Q: What does r²SCAN give for V₃NiIr₂ (space group Cmmm, No. 65)?
A: The D(EF) with spin-orbit interaction is 0.85 per eV per atom and the E_coh with spin-orbit coupling is 5.67 eV per atom.